Simulation summary

Compound & Space group & Theory & Result \\
\hline
magnesium ruthenium gallium boride (Mg$_2$Ru$_5$GaB$_2$) & Pmc2$_1$ & r²SCAN & energy above hull 54 meV/atom; cohesive energy 5.26 eV/atom; states at Fermi level 0.68 per eV per atom; unenhanced Sommerfeld coefficient 16.0 mJ/(mol K²); density 8.37 g/cm³ \\
SnBiAsS & Pmm2 & r²SCAN+rVV10 & energy above hull 75 meV/atom; cohesive energy 3.25 eV/atom; states at Fermi level 0.06 per eV per atom; unenhanced Sommerfeld coefficient 0.60 mJ/(mol K²); density 6.92 g/cm³; formation energy with spin-orbit coupling -0.173 eV/atom \\
intermetallic CaIr$_4$Bi$_{12}$ & Im$\bar{3}$ & r²SCAN+rVV10 & energy above hull 21 meV/atom; cohesive energy 3.85 eV/atom; states at Fermi level 0.27 per eV per atom; unenhanced Sommerfeld coefficient 10.7 mJ/(mol K²); density 11.88 g/cm³; formation energy with spin-orbit coupling -0.069 eV/atom \\
scandium cobalt antimonide (Sc$_6$Co$_2$Sb) & Immm & r²SCAN & energy above hull 46 meV/atom; cohesive energy 4.41 eV/atom; states at Fermi level 0.62 per eV per atom; unenhanced Sommerfeld coefficient 13.23 mJ/(mol K²); density 4.65 g/cm³; formation energy with spin-orbit coupling -0.388 eV/atom \\